First-principles data

Within vdW-DF2, trigonal intermetallic Co₂Ni (P3̄m1) is found to have a unit cell volume (3 atoms) of 34.91 Å³.
Within PBEsol, Pb2Zn2S3Te (Amm2) is found to have a unit cell volume of 430.9 Å³ and a number of formula units Z of 2.
tetragonal RbAlS₂ (rubidium aluminum sulfide) (I4/mcm) was studied in r2SCAN+rVV10, where its unit cell volume (16 atoms) equals 389.6 Å³ and its volume per atom equals 24.35 Å³.
Within r2SCAN, rhombohedral ZnCdGaIn₃O₈ (R3m) is found to have a unit cell volume (hexagonal axes) of 533.4 Å³ and a number of atoms in the cell of 42.
Within r2SCAN, KIrSe2 (R-3m) is found to have a cell volume (hexagonal axes, 12 atoms) of 274.5 Å³.
orthorhombic Rb₃NbSe₂Te₂ (Fmm2) was studied in optB88-vdW, where its volume of the conventional unit cell equals 1267 Å³ and its number of formula units Z equals 4.
Within r2SCAN, ThSiTe (P4/nmm) is found to have a unit cell volume of 162.7 Å³ and a number of formula units Z of 2.
Within PBEsol, tetragonal TaSbO₅ (I4mm) is found to have a conventional cell volume of 259.7 Å³ and a number of formula units Z of 2.
KBiP2S6 (P21) was studied in PBE, where its cell volume equals 523.4 Å³ and its number of atoms in the cell equals 20.
hcp Sn (P63/mmc) was studied in r2SCAN, where its volume of the conventional unit cell (2 atoms) equals 54.09 Å³.
orthorhombic Cu₂MgO₃ (copper magnesium oxide) (Pmmn) was studied in r2SCAN+U, where its cell volume equals 118.9 Å³ and its number of atoms in the cell equals 12.
Within PET-MAD-S 1.6 (machine-learned potential), hexagonal Zr₄GaCdC₂ (zirconium gallium cadmium carbide) (P6̄m2) is found to have a volume of the conventional unit cell (Z = 1) of 141.5 Å³ and a volume per atom of 17.68 Å³.
Within r2SCAN, orthorhombic YAgF₄ (yttrium silver fluoride) (Cmmm) is found to have a cell volume V (12 atoms) of 206.3 Å³.
gallium antimonide-I was studied in r2SCAN+D4, where its unit cell volume (8 atoms) equals 228.0 Å³.
tetragonal SrPd₂Ge₂ (strontium palladium germanide) (I4/mmm) was studied in PET-OMAD-S (machine-learned potential), where its unit cell volume (10 atoms) equals 193.9 Å³.
tetragonal NaBiSeS (I4₁md) was studied in SevenNet-l3i5 (machine-learned potential), where its conventional cell volume equals 409.9 Å³ and its number of formula units Z equals 4.